First-principles data

DFT (r2SCAN) predicts that Ni3Ga7 has a relative formation volume ΔVf/V_elements of -11.9 %, an energy of formation ΔEf of -296 kJ/mol and an energy above the convex hull of competing phases of 13 kJ/mol.
DFT (r2SCAN) predicts that AuSn co-doped with Zn (5 of 10 Au sites) and Ga (5 of 10 Sn sites) (remark: it fails the test of stability) has a relative formation volume ΔVf/V_elements of 2.66 %, an energy of formation ΔEf of -0.105 eV/atom and an energy above the convex hull of competing phases of 0.061 eV/atom.